First-principles data

## Zn2SeO (space group P-4m2)
PBE results
remark: doubtful: the cell and its end members may not have kept one structure
ΔE_mix vs. F-43m ZnSe and F-43m ZnO: 160.4 meV per atom

## Zn4Se3O (space group P-43m)
revPBE+D3(BJ) results
ΔE_mix vs. F-43m ZnSe and F-43m ZnO: 98.53 meV per atom